Crystal; Symmetry; System; Method; Remark; Conduction-band effective mass [m0]
Li4 O4 Rh1; I4/m; -; r²SCAN; doubtful; 3.70
BeTe; F-43m; +1.2% uniaxial strain along [110]; GLLB-SC; -; 0.37